Calculations on ZrO2 (space group Pnma) with rigid-ion Morse (force field) yield a cell volume (Z = 4) of 264.6 Å³ and a volume per atom of 22.05 Å³.
With r²SCAN, we obtain for the calcium lanthanum palladium germanide CaLa2Pd4Ge3 (space group P-4m2, no. 115) a cell volume of 207.9 Å³ and a number of atoms in the cell of 10.
Calculations on Cu2CdGeSe3S (space group Cm, no. 8) with r²SCAN yield a cell volume of 355.4 Å³, a number of formula units Z of 2 and a volume per atom of 22.21 Å³.
Calculations on Cs3Rb3H3BrCl2 (space group Cm) with r2SCAN+D3(BJ)-ATM yield a cell volume (Z = 2) of 837.7 Å³.
Calculations on zircon-type TmVO4 with MACE-MPA-0 (machine-learned potential) yield a cell volume of 322.5 Å³ and a number of formula units Z of 4.
With EAM (force field), we obtain for intermetallic AgCu2Pt (space group P-6m2, no. 187) a cell volume of 55.57 Å³ and a number of atoms in the cell of 4.
Calculations on BeCo (space group Pm-3m) with PET-OMat-S (machine-learned potential) yield a cell volume (2 atoms) of 17.40 Å³.
Calculations on RuO(PO4) (space group P4/n, no. 85) with r²SCAN yield a cell volume (Z = 2) of 148.1 Å³.
With r²SCAN, we obtain for HgCdIn6Ge6Sb2O28 (space group C2/m, no. 12) a cell volume of 968.0 Å³ and a number of formula units Z of 2.
With PET-OMAD-S (machine-learned potential), we obtain for K4AuI2Cl (space group P2/m, no. 10) a cell volume of 304.5 Å³ and a number of formula units Z of 1.
With r²SCAN, we obtain for Sc2TeS (space group R3m) a cell volume (hexagonal axes) of 254.2 Å³ and a number of formula units Z of 3.
Calculations on intermetallic Y4AgGa (space group P4/mmm, no. 123) with GGA-PBEsol yield a cell volume (6 atoms) of 154.0 Å³ and a volume per atom of 25.66 Å³.